{"compound": "monoclinic MgGa5", "space_group": "C2/m", "method": "r2SCAN meta-GGA", "shortest Ga–Ga bond length [Å]": 2.65, "nearest-neighbour bond length d(Mg–Ga) [Å]": 2.85}
{"compound": "rhombohedral K4CaF6", "space_group": "R-3c", "method": "r2SCAN meta-GGA", "nearest-neighbour bond length d(Ca–F) [Å]": 2.23, "nearest-neighbour bond length d(K–F) [Å]": 2.61}
{"compound": "orthorhombic FeTe", "space_group": "Cmme", "method": "r²SCAN+rVV10", "nearest-neighbour bond length d(Fe–Te) [Å]": 2.61}
{"compound": "rhombohedral Na3Y3US8", "space_group": "R-3m", "method": "r2SCAN meta-GGA", "nearest-neighbour bond length d(U–S) [Å]": 2.72, "nearest-neighbour bond length d(Y–S) [Å]": 2.75, "nearest-neighbour bond length d(Na–S) [Å]": 2.93}
{"compound": "orthorhombic LaMgSi", "space_group": "Pnma", "method": "r2SCAN meta-GGA", "nearest-neighbour bond length d(Mg–Si) [Å]": 2.75, "nearest-neighbour bond length d(La–Si) [Å]": 3.17}
{"compound": "paraelectric KH2AsO4", "method": "r2SCAN meta-GGA", "nearest-neighbour bond length d(H–O) [Å]": 1.20, "nearest-neighbour bond length d(As–O) [Å]": 1.69, "nearest-neighbour bond length d(K–O) [Å]": 2.80}
{"compound": "La6Al2SiS14", "space_group": "P3", "method": "r2SCAN meta-GGA", "nearest-neighbour bond length d(Si–S) [Å]": 2.10, "nearest-neighbour bond length d(Al–S) [Å]": 2.20, "nearest-neighbour bond length d(La–S) [Å]": 2.87}
{"compound": "tetragonal Rh2TiGe", "space_group": "I4/mmm", "method": "r2SCAN meta-GGA", "nearest-neighbour bond length d(Rh–Ge) [Å]": 2.67, "nearest-neighbour bond length d(Rh–Ti) [Å]": 2.67}